Formula & Symmetry & Method & Result \\
\hline
Ga2Pd5Y & I4/mmm & r²SCAN & interband ε2 (3 eV) 18; interband ε2 (5 eV) 8.1 \\
In12RuLa4 & Im-3m & r²SCAN & interband ε2 (0.5 eV) 91; interband ε2 (0.75 eV) 42; interband ε2 (1 eV) 48; interband ε2 (1.25 eV) 30; interband ε2 (1.5 eV) 27; interband ε2 (2 eV) 25 \\
Cu2IrMg3 & P-3m1 & r²SCAN & interband ε2 (0.5 eV) 133; interband ε2 (0.75 eV) 73; interband ε2 (1 eV) 51; interband ε2 (1.25 eV) 30; interband ε2 (1.5 eV) 20; interband ε2 (2 eV) 13 \\
RhNiW & Imm2 & r²SCAN & interband ε2 (0.5 eV) 34; interband ε2 (0.75 eV) 39; interband ε2 (1 eV) 40; interband ε2 (1.25 eV) 35; interband ε2 (1.5 eV) 31; interband ε2 (2 eV) 39 \\
In3Rh9Y3Si2 & P-62m & r²SCAN & interband ε2 (3 eV) 11; interband ε2 (5 eV) 9.1 \\
ZnBa2Ge3 & Fmmm & r²SCAN & interband ε2 (0.5 eV) 21; interband ε2 (0.75 eV) 17; interband ε2 (1 eV) 15; interband ε2 (1.25 eV) 12; interband ε2 (1.5 eV) 12; interband ε2 (2 eV) 13 \\
Au2ZnGa2 & P63/mmc & r²SCAN & interband ε2 (3 eV) 12; interband ε2 (5 eV) 4.5 \\
IrMg2Ge & P63/mmc & r²SCAN & interband ε2 (3 eV) 9.0; interband ε2 (5 eV) 9.5 \\
CoCs2Br4Cl2 & Immm & r2SCAN+U+rVV10 & interband ε2 (0.5 eV) 13; interband ε2 (0.75 eV) 6.7; interband ε2 (1 eV) 4.9; interband ε2 (1.25 eV) 1.8; interband ε2 (1.5 eV) 0.68; interband ε2 (2 eV) 0.40 \\
AuPt2Ca2 & C2/c & r²SCAN & interband ε2 (0.5 eV) 38; interband ε2 (0.75 eV) 39; interband ε2 (1 eV) 28; interband ε2 (1.25 eV) 18; interband ε2 (1.5 eV) 17; interband ε2 (2 eV) 15 \\
CoMgSc2C & P4/mmm & r²SCAN & interband ε2 (3 eV) 10; interband ε2 (5 eV) 6.4 \\
Y2Au2GeSi & P-6m2 & r²SCAN & interband ε2 (3 eV) 8.7; interband ε2 (5 eV) 9.9 \\
GaGd3N & Pm-3m & r²SCAN & interband ε2 (3 eV) 12; interband ε2 (5 eV) 7.5 \\
PtRh3Ge4 & Pm & r²SCAN & interband ε2 (0.5 eV) 12; interband ε2 (0.75 eV) 11; interband ε2 (1 eV) 11; interband ε2 (1.25 eV) 13; interband ε2 (1.5 eV) 14; interband ε2 (2 eV) 21 \\
Ga7Ag5Ca & Imm2 & r²SCAN & interband ε2 (0.5 eV) 136; interband ε2 (0.75 eV) 103; interband ε2 (1 eV) 70; interband ε2 (1.25 eV) 48; interband ε2 (1.5 eV) 41; interband ε2 (2 eV) 24 \\
BiZnCa2N & P4/mmm & r²SCAN & interband ε2 (3 eV) 12; interband ε2 (5 eV) 8.0 \\